Mo₂SSe₃ in Pmm2, #25 | HSE06+D3 | density: 6.541 g/cm³ | mean distance to the nearest neighbour: 2.463 Å | lattice constant a: 3.230 Å | lattice constant b: 12.96 Å | lattice constant c: 5.590 Å
InWO₃ in I4mm, #107 | r2SCAN meta-GGA | density: 5.62 g/cm³ | energy above competing phases: 203 meV/atom | cohesive energy: 5.46 eV/atom | states at Fermi level: 0.21 per eV per atom
MoWCoNi2Si4 in Cm | r2SCAN meta-GGA | density: 7.548 g/cm³ | mean distance to the nearest neighbour: 2.331 Å | lattice constant a: 13.38 Å | lattice constant b: 3.687 Å | lattice constant c: 5.580 Å | β of the conventional cell: 114.6 °
Ba₄Ga₁₀Sb₄O₁₇ in P1, #1, ISPIN = 1 | r2SCAN meta-GGA | density: 5.65 g/cm³ | cohesive energy: 4.74 eV/atom